Computed values

When GaZnMg2Ba (I4mm) is calculated with DFT (r2SCAN), the volume-normalized absorption cross section of a small nanosphere in water (400–700 nm) is 21 μm²/μm³ and the volume-normalized absorption cross section of a small nanosphere in water (700–1350 nm) is 5.6 μm²/μm³. We ran DFT (r2SCAN) on Al8Zr3Hf (P3m1) and found that its volume-normalized absorption cross section of a small nanosphere in water (400–700 nm) is 11 μm²/μm³ and its volume-normalized absorption cross section of a small nanosphere in water (700–1350 nm) is 3.9 μm²/μm³. We ran DFT (r2SCAN) on La2Mg4NiPd (Amm2) and found that its volume-normalized absorption cross section of a small nanosphere in water (400–700 nm) is 19 μm²/μm³ and its volume-normalized absorption cross section of a small nanosphere in water (700–1350 nm) is 5.1 μm²/μm³. When Co3CuAl4 (P4/mmm) is calculated with DFT (r2SCAN), the volume-normalized absorption cross section of a small nanosphere in water (400–700 nm) is 19 μm²/μm³ and the volume-normalized absorption cross section of a small nanosphere in water (700–1350 nm) is 6.1 μm²/μm³.